Simulation summary

According to r2SCAN meta-GGA, γ-cadmium dihydroxide has an elastic constant (C46) of 0.7 GPa.
At the r2SCAN+rVV10 level, C16H12FeN8 (space group C2/c) shows an elastic constant (C46) of -0.2 GPa.
According to r2SCAN meta-GGA, CaB5O7F3 (space group Cmc2_1, No. 36) has an elastic constant (C44) of 22.8 GPa, an elastic constant (C55) of 95.1 GPa and an elastic constant (C66) of 16.2 GPa.
At the r2SCAN+rVV10 level, C7H5N3O2 (space group P-1, No. 2) shows an elastic constant (C45) of 9.4 GPa, an elastic constant (C46) of 3.4 GPa and an elastic constant (C56) of 2.1 GPa.